LaO6Sn2Ta (Fm-3m) | SCAN+rVV10 | conventional cell volume 629.7 Å³ | number of atoms in the cell 40
CuRbTe (P2_13) | PBEsol | conventional cell volume (Z = 4) 358.0 Å³